[DFT-r2SCAN] SnBr₂ in P3̄m1, no. 164: unit-cell volume (Z = 1) = 107.7 Å³
[optB88-vdW] ReSSe in P6₃mc, no. 186: unit-cell volume = 115.4 Å³, number of formula units Z = 2
[r2SCAN+U] CuBi₂O₄ in I4cm, no. 108: unit-cell volume = 435.1 Å³, number of formula units Z = 4, volume per atom = 15.54 Å³
[r2SCAN+rVV10] Hg₃Cd₂S₂Te₃ in R3m, no. 160: unit-cell volume (hexagonal axes) = 921.4 Å³, number of atoms in the cell = 30
[r2SCAN+rVV10] Nd₂O₅C in Cmcm, no. 63: unit-cell volume (32 atoms) = 430.7 Å³
[DFT-PBE] Cd₆S₄SeTe in P3m1, no. 156: unit-cell volume = 333.5 Å³, number of formula units Z = 1
[r2SCAN+SOC] CsB₃S₅ in P1, no. 1: unit-cell volume (9 atoms) = 214.4 Å³
[DFT-r2SCAN] SbGaS2Te in Imm2: unit-cell volume = 620.5 Å³, number of atoms in the cell = 20
[DFT-r2SCAN] PtBa₃ in P6₃/mmc, no. 194: unit-cell volume (Z = 2) = 411.3 Å³
[DFT-r2SCAN] CaPtAl in Pnma: unit-cell volume = 238.7 Å³, number of formula units Z = 4, volume per atom = 19.89 Å³
[DFT-PBEsol] SnSrBa₃S₅ in Cm, no. 8: unit-cell volume = 590.4 Å³, number of formula units Z = 2, volume per atom = 29.52 Å³
[DFT-HSE06] W₃Ti in P4/nmm, no. 129: unit-cell volume (Z = 2) = 128.2 Å³, volume per atom = 16.02 Å³
[DFT-r2SCAN] NbFeSr₂O₆ in P4/mmm, no. 123 (remark: not the ground state): unit-cell volume = 126.5 Å³, number of atoms in the cell = 10
[DFT-HSE06] MgB2S4 in I4/m: unit-cell volume = 245.1 Å³, number of atoms in the cell = 14
[BEEF-vdW] Pd5Ni in P4/mmm: unit-cell volume = 90.38 Å³, number of atoms in the cell = 6
[DFT-PBE] alpha-AlF₃: unit-cell volume (hexagonal axes, Z = 6) = 283.0 Å³
[PET-OMat-S (machine-learned potential)] AlW in P6̄m2, no. 187: unit-cell volume (Z = 1) = 31.37 Å³, volume per atom = 15.69 Å³
[DFT-r2SCAN] TiIrGa in F-43m: unit-cell volume (12 atoms) = 210.8 Å³
[r2SCAN+rVV10] YCeC₂Br₂ in Cm, no. 8: unit-cell volume = 271.4 Å³, number of atoms in the cell = 12
[DFT-r2SCAN] Ga₂CuTi₆ in P6̄2m, no. 189: unit-cell volume = 144.6 Å³, number of atoms in the cell = 9
[HSE06+D3(BJ)] C12H16Cl2AuN4O2 in P-1: unit-cell volume = 375.8 Å³, number of atoms in the cell = 37
[DFT-PBEsol] chalcopyrite CuGaSe2 in I-42d: unit-cell volume = 344.4 Å³, number of formula units Z = 4, volume per atom = 21.52 Å³
[DFT-r2SCAN] Ag₃P₂O₇ in Imma, no. 74: unit-cell volume = 681.6 Å³, number of atoms in the cell = 48
[r2SCAN+rVV10] SrBrCl in Pnma, no. 62: unit-cell volume (Z = 4) = 324.6 Å³, volume per atom = 27.05 Å³